* tetragonal Ta₃B₂(310) slab in #127: DFT (r2SCAN) specific surface energy 3.7 J/m²
* monoclinic Y₄As₂TeSe(001) slab in #10, outermost layer a half-occupied layer of TeSe, subsurface 2 Y: r2SCAN+rVV10 specific surface energy 1.2 J/m²
* InIrSe3 in R-3, (2-1-16) surface, ending in Se over Se and In2Ir2Se2: r2SCAN+rVV10 specific surface energy 0.6 J/m²
* Pt3Pd in P63/mmc, (0001) surface, 4.6 Å film: DFT (r2SCAN) specific surface energy 1.5 J/m²
* orthorhombic Ge₃As₄(100) slab in #62: DFT (r2SCAN) (remark: may be polar) specific surface energy 0.3 J/m²
* trigonal ZrNiAuAl(101̄0) slab in #164, 7.4 Å slab: PET-MAD-S 1.6 (machine-learned potential) specific surface energy 2.1 J/m²
* Ca2Pd3Zn in R-3m, (01-15) surface: DFT (r2SCAN) specific surface energy 1.1 J/m²
* monoclinic TiGe₂O₆(100) slab in #15, outermost layer a half-occupied layer of O, subsurface Ge, a half-occupied layer of O and O: DFT (r2SCAN) specific surface energy 0.7 J/m²